Computed values

When Au10Al2Bi [Fmmm] is calculated with DFT (r2SCAN), the N_5d(EF) of Au in states/(eV·Au atom) is 0.076, the N_3p(EF) of Al in states/(eV·Al atom) is 0.29, the N_6s(EF) of Bi in states/(eV·Bi atom) is 0.011 and the N_6p(EF) of Bi in states/(eV·Bi atom) is 0.85.
When the La-Ag compound La5Ag3 [#193] is calculated with DFT (r2SCAN), the La 5d orbital occupancy per atom is 2.3, the EF-referenced center of mass of the occupied La 5d partial DOS is -1.24 eV, the La 4f orbital occupancy per atom is 0.1, the EF-referenced center of mass of the occupied La 4f partial DOS is -1.24 eV, the Ag 4d orbital occupancy per atom is 9.7 and the EF-referenced center of mass of the occupied Ag 4d partial DOS is -5.23 eV.
When the Fe-Co-Pd compound Fe3CoPd4 [#12] is calculated with PBEsol+DMFT, the largest long-lived d-shell local moment in the paramagnetic state is 2.749 μ_B and the highest instantaneous on-site magnetic moment of the d electrons is 2.904 μ_B.
We ran DFT (r2SCAN) on a (110) film of HgSb2 (about 10 Å thick, with Bi for the outermost Sb) and found that its electron work function is 4.10 eV.
When the V-Ru-Ir compound V2Ru3Ir [#10] is calculated with DFT (r2SCAN), the N_3d(EF) of V in states/(eV·V atom) is 0.99, the N_4d(EF) of Ru in states/(eV·Ru atom) is 0.57 and the N_5d(EF) of Ir in states/(eV·Ir atom) is 0.55.
We ran r²SCAN with HSE06's shift on melt-quenched amorphous 84TiO2–16ZrO2 (mol%) (remark: a learned potential made the glass) and found that its computed optical band gap (Tauc) is 4.049 eV and its index of refraction at 633 nm is 2.412.
When hole carriers in MgSeO4 (magnesium selenate) [#63] is calculated with HSE06 with spin–orbit coupling, the max. power factor/τ (T = 300 K) is 18 ×10¹⁰ W/(m K² s), the max. power factor/τ (T = 600 K) is 38 ×10¹⁰ W/(m K² s) and the max. power factor/τ (T = 900 K) is 48 ×10¹⁰ W/(m K² s).
We ran DFT (r2SCAN) on the La-Au-Zn compound La4AuZn3 [#123] and found that its N_5d(EF) of La in states/(eV·La atom) is 1.35, its N_4f(EF) of La in states/(eV·La atom) is 0.13, its N_5d(EF) of Au in states/(eV·Au atom) is 0.076 and its N_3d(EF) of Zn in states/(eV·Zn atom) is 0.020.
When Ga3AlPAs3 [#25] is calculated with DFT (r2SCAN), the mean atomic volume is 22.2 Å³ per atom.
When the Nb-Cu compound NbCu3 [#221] is calculated with SevenNet-0 (machine-learned potential), the mean atomic volume is 13.5 Å³ per atom.
When spherocobaltite (cobalt carbonate) (at 600 kelvin) is calculated with r²SCAN+U, the grain-interior phonon thermal conductivity parallel to a at 100 nm grain size is 4.4 W m⁻¹ K⁻¹, the b-axis lattice thermal conductivity of a single 100 nm grain is 4.4 W m⁻¹ K⁻¹ and the intragranular κ_lat along the c axis (grain size 100 nm) is 4.1 W m⁻¹ K⁻¹.
When the Sr-Fe-Al compound SrFeAl11 [#12] is calculated with DFT (r2SCAN), the magnetization M is 0.00 μB per atom.
We ran DFT (r2SCAN) on barium bismuth oxide (BaBi2O6) [#162] and found that its effective mass of conduction electrons within the a–b plane is 0.44 m₀ and its effective electron mass in the c direction is 0.65 m₀.
When the Ti-Cr-Mn compound Ti2Cr3Mn [#166] is calculated with DFT (r2SCAN), the volume scaling exponent of the magnetic moment is 7.35 and the bulk modulus under hydrostatic loading is 186 GPa.
We ran r²SCAN, of the electrons alone, at long wavelengths on Ca4Ti3O10 [Pbca] and found that its index of refraction (n) is 2.252 and its double refraction is 0.035.
When Cs4InCl5 [I4] is calculated with r²SCAN+rVV10, the mean Cs Bader volume is 39.5 Å³, the mean In Bader volume is 35.0 Å³ and the mean Cl Bader volume is 37.2 Å³.
When potassium silver neptunium telluride (K2Ag2NpTe4) [#12] is calculated with r²SCAN+rVV10, the barycentre of the filled part of the Np 5f band referenced to the valence band edge Ev is -1.25 eV, the Te 5s orbital occupancy per atom is 1.7, the barycentre of the filled part of the Te 5s band referenced to the valence band edge Ev is -10.73 eV, the Te 5p orbital occupancy per atom is 4.7 and the barycentre of the filled part of the Te 5p band referenced to the valence band edge Ev is -2.16 eV.
When HgLaScCd [F-43m] is calculated with DFT-PBEsol (remark: without LO-TO splitting), the top zone-centre optical mode is 144 cm-1.
We ran DFT (r2SCAN) on Sr4In3 [R-3] and found that its In 5s orbital occupancy per atom is 1.6, its EF-referenced center of mass of the occupied In 5s partial DOS is -5.06 eV, its In 5p orbital occupancy per atom is 2.9 and its EF-referenced center of mass of the occupied In 5p partial DOS is -1.04 eV.
When the O vacancy in NbO(AsO4) [#85] (Wyckoff position 2c at (0.25, 0.25, 0.73), growth conditions giving the defect its lowest formation energy) is calculated with r²SCAN with HSE06 band edges (remark: further charges may be stable), the E_f(q = +2, EF = E_VBM) is -4.36 eV and the E_f(q = +1, EF = E_VBM) is -0.46 eV.
We ran hybrid DFT (HSE06) on sodium yttrium silver selenide (NaY2AgSe4) [#10] (-2% uniaxial strain parallel to [010]) and found that its longest center-to-vertex distance in the Se coordination polyhedron is 3.009 Å and its mean transverse strain ε_trans is 0.599 %.
We ran DFT (r2SCAN) on calcium actinium osmium nitride (CaAcOs2N4) [#139] and found that its dNN(Os–N) is 1.94 Å, its dNN(Ac–N) is 2.73 Å and its dNN(Ca–N) is 2.73 Å.
When BaAu2AlGa [Pmm2] (1 + 1 superlattice) is calculated with DFT-PBEsol, the mean atomic volume is 22.1 Å³ per atom.
When the Mo-Cr-Ir compound MoCrIr2 [#123] is calculated with DFT (r2SCAN), the electric field gradient Vzz at Cr is -1.01 ×10²¹ V/m², the EFG asymmetry parameter η at the Cr site is 0.00, the absolute value of eQV_zz/h at the chromium nucleus is 3.66 MHz and the highest nuclear quadrupole resonance frequency of chromium is 1.83 MHz.
We ran r²SCAN+rVV10 on Ag2CuPuCl8 [P-1] and found that its dNN(Cu–Cl) is 2.30 Å, its dNN(Ag–Cl) is 2.59 Å and its dNN(Pu–Cl) is 2.59 Å.
When Sb2SeO6 [#68] is calculated with DFT (r2SCAN), the optical absorption threshold at 10 per micron is 3.219 eV, the R at 589 nm is 19.86 %, the index of refraction at 589 nm is 2.608, the Im(ñ) at 589 nm is 0.002, the index of refraction at 193 nm is 2.157 and the Im(ñ) at 193 nm is 1.755.
We ran rVV10 on vanadium-site Lu (5-fold site) in V2O5 (vanadium pentoxide) [#2] (1 out of 8) (remark: doubtful) and found that its net μ_spin per cell is 2 μ_B.
We ran r²SCAN with spin–orbit coupling on the V-Mn-Al compound V6MnAl [#38] and found that its magnetocrystalline anisotropy constant is 0.040 MJ/m³ and its magneto-crystalline anisotropy energy E_MCA is 0.0067 meV per magnetic atom.
When melt-quenched amorphous Si0.73La0.27O0.972N0.596 is calculated with a learned potential, the volumetric mass density is 3.902 g/cm^3, the number density is 73.642 atoms/nm³ and the mean cation coordination number is 4.851.
When the (111) surface of Mg6SeS5 [C2/m] (ending in Mg2S2 over Mg2SeS) is calculated with DFT (r2SCAN), the out-of-plane displacement of outer magnesium atoms (positive away from the slab centre) is -0.23 Å and the out-of-plane displacement of outer sulfur atoms (positive away from the slab centre) is 0.04 Å.
When a random alloy of Zr0.1Hf0.9O2 [P21/c] is calculated with DFT (r2SCAN), the ΔHf is -3.80 eV/atom.
When the Nb-Rh compound Nb5Rh [#65] is calculated with DFT (r2SCAN), the resistivity–mean free path product along the worst axis is 9.28 ×10⁻¹⁶ Ω m².